DFT results

Task: estimate the HSE06 result for HgGeS (P2_1/m, no. 11).
Answer: longitudinal electron mobility μn in the channel 749 cm²/(V s) and POP scattering rate for electrons in the channel 26.9 per ps